Calculated properties

With r²SCAN, we obtain for intermetallic PrCu2Al (Cmcm) a unit cell volume (16 atoms) of 308.6 Å³. With r²SCAN, we obtain for intermetallic GdMnAl4 (Pmma) a cell volume V (12 atoms) of 214.2 Å³. With SevenNet-0 (machine-learned potential), we obtain for intermetallic TaV2Co6Ni3 (R-3m) a volume of the unit cell (hexagonal axes) of 411.2 Å³ and a number of formula units Z of 3. With GGA-PBE, we obtain for Ge-III a cell volume of 259.2 Å³ and a number of atoms in the cell of 12. With PET-OMat-S (machine-learned potential), we obtain for Sc3Sn (Pm-3m) a unit cell volume of 91.96 Å³ and a number of formula units Z of 1. Calculations on CsBaNbSe4 (cesium barium niobium selenide) (P21/m) with r²SCAN+rVV10 yield a unit cell volume (14 atoms) of 487.8 Å³. With GGA-PBEsol, we obtain for RhPt5 (P4/mmm) a volume of the unit cell (6 atoms) of 88.66 Å³. With r²SCAN, we obtain for Nb7Fe6B8 (niobium iron boride) (P6/m) a conventional cell volume (Z = 1) of 228.9 Å³. Calculations on SrZn2P2 (strontium zinc phosphide) (P-3m1) with r²SCAN yield a unit cell volume (Z = 1) of 102.4 Å³ and a volume per atom of 20.48 Å³. With r²SCAN+rVV10, we obtain for Mg3CdO4 (magnesium cadmium oxide) (Cmmm) a unit cell volume of 164.3 Å³, a number of formula units Z of 2 and a volume per atom of 10.27 Å³. With r²SCAN, we obtain for MnClF2 (P4/mmm) a unit-cell volume (Z = 1) of 68.88 Å³. With r²SCAN, we obtain for La3MgC (Pm-3m) a unit-cell volume of 149.1 Å³ and a number of atoms in the cell of 5.